Simulation summary

| formula | symmetry | theory | static birefringence Δn (IPA) | long-wavelength refractive index (IPA) |
|---|---|---|---|---|
| MgTiCl₆ | R-3, #148 | r2SCAN+rVV10 with independent particles and G0W0's gap, at long wavelengths | 0.027 | 2.03 |
| K₂CuGaP₂ | Ibam, #72 | r2SCAN+rVV10 with independent particles and HSE06's gap, at long wavelengths | 0.315 | 2.85 |